{"formula": "CaGeBr", "sg": "R-3m", "xc": "r²SCAN+rVV10", "average electron effective mass [m₀]": 0.28}
{"formula": "triclinic C₄H₄ClCuN₂S", "sg": "P1̄", "xc": "r²SCAN+rVV10", "average electron effective mass [m₀]": 6.00}
{"formula": "monoclinic SbAs₃Te₆", "sg": "P2₁/m", "xc": "r2SCAN", "average electron effective mass [m₀]": 0.22}
{"formula": "trigonal K₂LiIrCl₆", "sg": "P3̄m1", "xc": "r²SCAN+rVV10", "average electron effective mass [m₀]": 1.30}